DFT results

At the r2SCAN+D3(BJ) level, ordered Ga0.75Al0.25Te0.125Se0.875 (P3m1, trigonal) shows a volume of the conventional unit cell (16 atoms) of 404.4 Å³ and a volume per atom of 25.28 Å³. According to DFT (PBEsol), ScRh4Ga3 (R-3m, rhombohedral) has a volume of the conventional unit cell (hexagonal axes) of 335.2 Å³ and a number of formula units Z of 3.